* Pb3ZnSe4 (space group R-3m): PET-OMAD-S (machine-learned potential) volume of the conventional unit cell (hexagonal axes, Z = 3) 613.5 Å³
* TaPtS4 (space group P2/m, No. 10): PBE+D3(BJ) volume of the conventional unit cell (6 atoms) 114.5 Å³
* Cs3NaMo2O8 (space group P-3m1): HSE06 volume of the conventional unit cell 294.7 Å³, number of atoms in the cell 14
* NH4Cd2ClF4 (space group Pmmn): r2SCAN volume of the conventional unit cell (24 atoms) 277.9 Å³, volume per atom 11.58 Å³
* BaSrTiF6 (space group P21/c): r2SCAN+U volume of the conventional unit cell 557.6 Å³, number of formula units Z 4, volume per atom 15.49 Å³
* MgGa2SnAs4 (space group I-4, No. 82): r2SCAN volume of the conventional unit cell 400.8 Å³, number of formula units Z 2
* ZnSiO3 (space group C2/m): MACE-MPA-0 (machine-learned potential) volume of the conventional unit cell 194.1 Å³, number of atoms in the cell 20
* CsTh2As3 (space group P-3m1, No. 164): r2SCAN+rVV10 volume of the conventional unit cell (Z = 1) 195.7 Å³, volume per atom 32.62 Å³